{"compound": "cubic NbAlCaSrO6", "space_group": "F-43m, cubic", "method": "HSE06", "remark": "doubtful: the cell and its end members may not have kept one structure", "energy relative to the composition-weighted average of Sr2AlNbO6 and Ca2AlNbO6 in their Fm-3m forms [meV per atom]": 3.034}